Computed values

Crystal & Symmetry & Method & Magnetic moment [μB/atom] \\
\hline
Mo₂Li₂N₃S & P3m1 & r²SCAN+rVV10 & 0.00 \\
Hf₁₁CaRb₂N₁₆ & P2₁/c & r²SCAN & 0.00 \\
Mn₁₉PbO₂₀ & P1 & r²SCAN+U & 0.12 \\
RhRuLi₄Si₃ & P3m1 & r²SCAN & 0.00 \\
Ni₂Ba & P2₁/m & r²SCAN & 0.37 \\
aluminum oxyhydroxide (AlO(OH)) & Cmc2₁ & PBE0 & 0.00 \\
KAuHfTe3 & Cmcm & r²SCAN & 0.00 \\
KTiSe2 & R-3m & GGA-PBE & 0.00 \\